r²SCAN predicts that Ba2PtInO6 (Fm-3m) has a barium electric field gradient (V_zz) of 0.00 ×10²¹ V/m², a platinum electric field gradient (V_zz) of 0.00 ×10²¹ V/m², an indium electric field gradient (V_zz) of 0.00 ×10²¹ V/m², an oxygen electric field gradient (V_zz) of 14.3 ×10²¹ V/m², a η of the EFG at O of 0.00 and an absolute value of eQV_zz/h at the oxygen nucleus of 8.84 MHz.

r²SCAN predicts that Pd3Pt3B2 (Cmcm, orthorhombic) has a boron electric field gradient (V_zz) of -0.65 ×10²¹ V/m², a η of the EFG at B of 0.32, an absolute value of eQV_zz/h at the boron nucleus of 0.637 MHz and a frequency of the uppermost B NQR line of 0.324 MHz.

r²SCAN+rVV10 predicts that PtTeBr2 (P-1, triclinic) has a tellurium electric field gradient (V_zz) of 49.9 ×10²¹ V/m² and a η of the EFG at Te of 0.37.

r²SCAN gives CaScGa2 (P4/mmm, tetragonal) a calcium electric field gradient (V_zz) of -1.08 ×10²¹ V/m², a η of the EFG at Ca of 0.00, an absolute value of eQV_zz/h at the calcium nucleus of 1.07 MHz, a frequency of the uppermost Ca NQR line of 0.229 MHz, a scandium electric field gradient (V_zz) of 2.41 ×10²¹ V/m² and a η of the EFG at Sc of 0.00.

r²SCAN predicts that Ca3Cu3Ge (C2/m, monoclinic) has a germanium electric field gradient (V_zz) of 5.85 ×10²¹ V/m², a η of the EFG at Ge of 0.48, an absolute value of eQV_zz/h at the germanium nucleus of 27.7 MHz and a frequency of the uppermost Ge NQR line of 4.53 MHz.

r²SCAN predicts that TiNbZnIn (Pmmm, orthorhombic) has a titanium electric field gradient (V_zz) of 3.53 ×10²¹ V/m², a η of the EFG at Ti of 0.13, an absolute value of eQV_zz/h at the titanium nucleus of 21.1 MHz, a frequency of the uppermost Ti NQR line of 4.51 MHz, a niobium electric field gradient (V_zz) of 3.75 ×10²¹ V/m² and a η of the EFG at Nb of 0.55.

r²SCAN gives ScZn2Si (P4/mmm, tetragonal) a scandium electric field gradient (V_zz) of 0.50 ×10²¹ V/m², a η of the EFG at Sc of 0.00, an absolute value of eQV_zz/h at the scandium nucleus of 2.65 MHz, a frequency of the uppermost Sc NQR line of 0.568 MHz, a zinc electric field gradient (V_zz) of 2.68 ×10²¹ V/m² and a η of the EFG at Zn of 0.72.

r²SCAN predicts that Zn4B6O12Te (I-43m) has a zinc electric field gradient (V_zz) of -0.56 ×10²¹ V/m², a η of the EFG at Zn of 0.00, an absolute value of eQV_zz/h at the zinc nucleus of 1.65 MHz, a frequency of the uppermost Zn NQR line of 0.495 MHz, a boron electric field gradient (V_zz) of -0.138 ×10²¹ V/m² and a η of the EFG at B of 0.00.

r²SCAN gives K2GaB5O10·4H2O (C222_1, orthorhombic) a potassium electric field gradient (V_zz) of 1.77 ×10²¹ V/m², a η of the EFG at K of 0.86, an absolute value of eQV_zz/h at the potassium nucleus of 2.57 MHz, a frequency of the uppermost K NQR line of 1.44 MHz, a gallium electric field gradient (V_zz) of -1.85 ×10²¹ V/m² and a η of the EFG at Ga of 0.25.

r²SCAN gives KAgP2O6 (P21/c) a potassium electric field gradient (V_zz) of -1.20 ×10²¹ V/m², a η of the EFG at K of 0.94, an absolute value of eQV_zz/h at the potassium nucleus of 1.75 MHz, a frequency of the uppermost K NQR line of 0.994 MHz, a silver electric field gradient (V_zz) of 3.21 ×10²¹ V/m² and a η of the EFG at Ag of 0.68.

r²SCAN predicts that CuNbSe2 (P6_3mc, hexagonal) has a copper electric field gradient (V_zz) of -4.19 ×10²¹ V/m², a η of the EFG at Cu of 0.00, an absolute value of eQV_zz/h at the copper nucleus of 22.3 MHz, a frequency of the uppermost Cu NQR line of 11.1 MHz, a niobium electric field gradient (V_zz) of -3.17 ×10²¹ V/m² and a η of the EFG at Nb of 0.00.

r²SCAN gives Li8SrCd4 (I4/mmm, tetragonal) a strontium electric field gradient (V_zz) of 2.53 ×10²¹ V/m², a η of the EFG at Sr of 0.00, an absolute value of eQV_zz/h at the strontium nucleus of 18.7 MHz, a frequency of the uppermost Sr NQR line of 3.11 MHz, a cadmium electric field gradient (V_zz) of -3.77 ×10²¹ V/m² and a η of the EFG at Cd of 0.22.

r²SCAN predicts that Ca3Au3Ga (C2/m, monoclinic) has a gallium electric field gradient (V_zz) of 6.16 ×10²¹ V/m², a η of the EFG at Ga of 0.18, an absolute value of eQV_zz/h at the gallium nucleus of 25.5 MHz and a frequency of the uppermost Ga NQR line of 12.8 MHz.

r²SCAN predicts that HfZr2N3 (P-3m1) has a hafnium electric field gradient (V_zz) of 2.02 ×10²¹ V/m², a η of the EFG at Hf of 0.00, an absolute value of eQV_zz/h at the hafnium nucleus of 164 MHz, a frequency of the uppermost Hf NQR line of 35.2 MHz, a zirconium electric field gradient (V_zz) of -0.40 ×10²¹ V/m² and a η of the EFG at Zr of 0.00.

r²SCAN+U gives FeIF3 (P2_1/c, monoclinic) an iron electric field gradient (V_zz) of -1.24 ×10²¹ V/m², a η of the EFG at Fe of 0.77, an iodine electric field gradient (V_zz) of 134 ×10²¹ V/m², a η of the EFG at I of 0.30, an absolute value of eQV_zz/h at the iodine nucleus of 2227 MHz and a frequency of the uppermost I NQR line of 656 MHz.

r²SCAN+rVV10 predicts that Ba4TiSb4 (P4_2/nmc, tetragonal) has a barium electric field gradient (V_zz) of 2.96 ×10²¹ V/m², a η of the EFG at Ba of 0.13, an absolute value of eQV_zz/h at the barium nucleus of 16.9 MHz, a frequency of the uppermost Ba NQR line of 8.47 MHz, a titanium electric field gradient (V_zz) of 1.19 ×10²¹ V/m² and a η of the EFG at Ti of 0.00.

r²SCAN predicts that Sc4AgAl3 (Pmmm, orthorhombic) has a silver electric field gradient (V_zz) of 1.72 ×10²¹ V/m² and a η of the EFG at Ag of 0.11.

r²SCAN gives KNd(SO4)2 (P-1) a potassium electric field gradient (V_zz) of 2.04 ×10²¹ V/m², a η of the EFG at K of 0.48, an absolute value of eQV_zz/h at the potassium nucleus of 2.98 MHz and a frequency of the uppermost K NQR line of 1.54 MHz.

r²SCAN+U predicts that MnTiV4O12 (C2, monoclinic) has a manganese electric field gradient (V_zz) of -3.92 ×10²¹ V/m², a η of the EFG at Mn of 0.73, an absolute value of eQV_zz/h at the manganese nucleus of 31.2 MHz, a frequency of the uppermost Mn NQR line of 8.64 MHz, a titanium electric field gradient (V_zz) of 2.28 ×10²¹ V/m² and a η of the EFG at Ti of 0.40.

r²SCAN+U+rVV10 predicts that CuN4H12I4 (C2/m, monoclinic) has a copper electric field gradient (V_zz) of -9.01 ×10²¹ V/m², a η of the EFG at Cu of 0.06, an absolute value of eQV_zz/h at the copper nucleus of 47.9 MHz, a frequency of the uppermost Cu NQR line of 24.0 MHz, a nitrogen electric field gradient (V_zz) of -4.70 ×10²¹ V/m² and a η of the EFG at N of 0.04.

r²SCAN predicts that CaIr6Al12 (R-3m, rhombohedral) has a calcium electric field gradient (V_zz) of -0.68 ×10²¹ V/m², a η of the EFG at Ca of 0.00, an absolute value of eQV_zz/h at the calcium nucleus of 0.669 MHz and a frequency of the uppermost Ca NQR line of 0.143 MHz.

r²SCAN gives Li2IrSi3 (P6_3/mmc, hexagonal) a lithium electric field gradient (V_zz) of 0.10 ×10²¹ V/m², a η of the EFG at Li of 0.00, an absolute value of eQV_zz/h at the lithium nucleus of 0.094 MHz, a frequency of the uppermost Li NQR line of 0.047 MHz and a silicon electric field gradient (V_zz) of -3.76 ×10²¹ V/m².

r²SCAN gives Fr2PtH6 (Fm-3m, cubic) a francium electric field gradient (V_zz) of 0.00 ×10²¹ V/m², a platinum electric field gradient (V_zz) of 0.00 ×10²¹ V/m², a hydrogen electric field gradient (V_zz) of 1.30 ×10²¹ V/m², a η of the EFG at H of 0.00, an absolute value of eQV_zz/h at the hydrogen nucleus of 0.090 MHz and a frequency of the uppermost H NQR line of 0.068 MHz.

r²SCAN gives CaRu2Ge2 (Fddd) a calcium electric field gradient (V_zz) of -2.46 ×10²¹ V/m², a η of the EFG at Ca of 0.99, an absolute value of eQV_zz/h at the calcium nucleus of 2.42 MHz, a frequency of the uppermost Ca NQR line of 0.465 MHz, a ruthenium electric field gradient (V_zz) of 9.19 ×10²¹ V/m² and a η of the EFG at Ru of 0.01.

r²SCAN gives MgNiPt6 (P4/mmm, tetragonal) a magnesium electric field gradient (V_zz) of 0.17 ×10²¹ V/m², a η of the EFG at Mg of 0.96, an absolute value of eQV_zz/h at the magnesium nucleus of 0.834 MHz, a frequency of the uppermost Mg NQR line of 0.222 MHz and a nickel electric field gradient (V_zz) of -9.13 ×10²¹ V/m².

r²SCAN gives Y3PdPtAgIn3 (P-6, hexagonal) an yttrium electric field gradient (V_zz) of 4.57 ×10²¹ V/m², a η of the EFG at Y of 0.19, a palladium electric field gradient (V_zz) of 17.4 ×10²¹ V/m², a η of the EFG at Pd of 0.00, an absolute value of eQV_zz/h at the palladium nucleus of 277 MHz and a frequency of the uppermost Pd NQR line of 83.1 MHz.

r²SCAN predicts that Mg3Al (Imm2, orthorhombic) has an aluminum electric field gradient (V_zz) of 0.43 ×10²¹ V/m², a η of the EFG at Al of 0.90, an absolute value of eQV_zz/h at the aluminum nucleus of 1.53 MHz and a frequency of the uppermost Al NQR line of 0.411 MHz.

r²SCAN+rVV10 predicts that CsKThBr6 (P-31c, trigonal) has a bromine electric field gradient (V_zz) of 7.09 ×10²¹ V/m², a η of the EFG at Br of 0.25, an absolute value of eQV_zz/h at the bromine nucleus of 52.9 MHz and a frequency of the uppermost Br NQR line of 26.7 MHz.

r²SCAN predicts that Sr2RhPtSn4 (Amm2, orthorhombic) has a rhodium electric field gradient (V_zz) of -3.19 ×10²¹ V/m².

r²SCAN predicts that YSc2ZrSb2 (I4mm) has an yttrium electric field gradient (V_zz) of -4.31 ×10²¹ V/m², a η of the EFG at Y of 0.00, a scandium electric field gradient (V_zz) of 1.79 ×10²¹ V/m², a η of the EFG at Sc of 0.71, an absolute value of eQV_zz/h at the scandium nucleus of 9.54 MHz and a frequency of the uppermost Sc NQR line of 1.93 MHz.

r²SCAN gives Mg4TiRh5 (P4/mmm, tetragonal) a titanium electric field gradient (V_zz) of 0.86 ×10²¹ V/m², a η of the EFG at Ti of 0.00, an absolute value of eQV_zz/h at the titanium nucleus of 5.12 MHz and a frequency of the uppermost Ti NQR line of 1.10 MHz.

r²SCAN predicts that Fe2Co4AlSi (R-3m, rhombohedral) has an iron electric field gradient (V_zz) of 0.06 ×10²¹ V/m², a η of the EFG at Fe of 0.00, an aluminum electric field gradient (V_zz) of 0.14 ×10²¹ V/m², a η of the EFG at Al of 0.00, an absolute value of eQV_zz/h at the aluminum nucleus of 0.481 MHz and a frequency of the uppermost Al NQR line of 0.144 MHz.